Si5O(PO4)6 in R-3, #148 by r²SCAN → sum of the 0 K compliance matrix elements S11 and S12 6.76 1/TPa, elastic compliance constant s13 at T = 0 K -1.91 1/TPa, elastic compliance constant s33 at T = 0 K 5.73 1/TPa